Within r2SCAN+U, SrBiVO5 in P-1 is found to have a total spin moment of 0.00 μB per formula unit.

Na5MoO5 in C2/m was studied in r2SCAN+U, where its total spin moment equals 0.00 μB per formula unit.

Within r2SCAN+rVV10, CeCu3Cl8 in C2/m is found to have a total spin moment of 1.00 μB per formula unit.

Within r2SCAN, KNaGdNbO5 in P4/nmm is found to have a total spin moment of 7.00 μB per formula unit.

HfV2O7 in Pa-3 was studied in r2SCAN+U, where its total spin moment equals 0.00 μB per formula unit.

BaCaSn in Pnma was studied in HSE06, where its total spin moment equals 0.00 μB per formula unit.

Within r2SCAN+U, Cr3(PO4)2 in P21/c is found to have a total spin moment of 0.00 μB per formula unit.

Within PBE, NaLiAu2P2 in P-3m1 is found to have a total spin moment of 0.00 μB per formula unit.

Within LDA (VWN), MnAl in Pm-3m (remark: another spin order may be lower) is found to have a total spin moment of 1.81 μB per formula unit.

Ba2CrWO6 in I4/mmm was studied in r2SCAN+U, where its total spin moment equals 0.00 μB per formula unit.

CuV3N2 in P-6m2 was studied in r2SCAN, where its total spin moment equals 0.00 μB per formula unit.

Ba2Cr2SiO7 in P21 was studied in r2SCAN (remark: another spin order may be lower), where its total spin moment equals 6.0 μB per formula unit.

Within r2SCAN+rVV10, Hg24Cd7TiSe32 in Cm (remark: the magnetic order is undecided) is found to have a total spin moment of 1.47 μB per formula unit.

Within r2SCAN+U, VSiO(PO4)2 in P-1 (remark: the magnetic order is undecided) is found to have a total spin moment of 0.00 μB per formula unit.

Within r2SCAN, Mn2CrSbO6 in P21/c is found to have a total spin moment of 0.00 μB per formula unit.

Within N12, IrAu5 in C2/m (remark: another spin order may be lower) is found to have a total spin moment of 0.54 μB per formula unit.

Within r2SCAN+U+rVV10, MnTcI6 in P-62m is found to have a total spin moment of 0.00 μB per formula unit.

Within r2SCAN+U, Sr2BiFeO6 in I4/m is found to have a total spin moment of 0.00 μB per formula unit.

Within LDA (VWN), RuCu2Ag in F-43m (remark: another spin order may be lower) is found to have a total spin moment of 1.21 μB per formula unit.

Ba2BiFeS5 in Pnma was studied in revPBE (remark: in its own antiferromagnetic order), where its total spin moment equals 0.00 μB per formula unit.

CaPdZn in Pnma was studied in r2SCAN, where its total spin moment equals 0.00 μB per formula unit.

Within r2SCAN, Y4GeSi3O14 in Pm is found to have a total spin moment of 0.00 μB per formula unit.

Within r2SCAN, Sc2Te4O11 in C2/c is found to have a total spin moment of 0.00 μB per formula unit.

Within r2SCAN+U, Ca8HoCr7F40 in P-1 (remark: 4f moments left out; the magnetic order is undecided) is found to have a total spin moment of 3.00 μB per formula unit.

U2Co3Si5 in Ibam was studied in r2SCAN, where its total spin moment equals 0.00 μB per formula unit.

Sc2Si2B in Cmcm was studied in r2SCAN, where its total spin moment equals 0.00 μB per formula unit.

Within r2SCAN+U, Ba3CoO4 in C2/c is found to have a total spin moment of 3.00 μB per formula unit.

Within LDA, Hf2CrRh in P4/mmm is found to have a total spin moment of 0.00 μB per formula unit.

Within r2SCAN, MgHfO2 in R3m is found to have a total spin moment of 0.00 μB per formula unit.

Within r2SCAN+rVV10, rock-salt rubidium hydride in Fm-3m is found to have a total spin moment of 0.00 μB per formula unit.

Within r2SCAN, L21 Co2CrAl is found to have a total spin moment of 3.0 μB per formula unit.

Tb2CBr2 in R-3m was studied in r2SCAN+D4 (remark: 4f moments left out), where its total spin moment equals 0.00 μB per formula unit.